Calculated properties

DFT-r2SCAN gives AgCuPS4 (I-4) (-1.5% biaxial strain in the (001) plane) a strain normal to the (001) plane of 2.279 %. DFT-r2SCAN predicts that PtCu<sub>3</sub> (P4/nmm, No. 129) (biaxially strained by -2.4% in the (001) plane) has a strain normal to the (001) plane of 4.387 %. DFT-PBEsol gives MnPdNiGa (I-4m2, No. 119) (biaxially strained by +2% in the (001) plane) a strain normal to the (001) plane of -2.710 %. DFT-PBEsol predicts that chromium(II) oxide (CrO) (P4<sub>2</sub>/mmc, No. 131) (biaxially strained by -2.4% in the (001) plane) has a strain normal to the (001) plane of 1.915 %. DFT-r2SCAN predicts that La<sub>3</sub>Ga<sub>2</sub> (I4/mmm, No. 139) (biaxially strained by -1.5% in the (001) plane) has a strain normal to the (001) plane of 2.355 %. DFT-r2SCAN predicts that Pb<sub>5</sub>C<sub>4</sub>Ge (I-4m2, No. 119) (biaxially strained by -0.5% in the (001) plane) has a strain normal to the (001) plane of 0.495 %.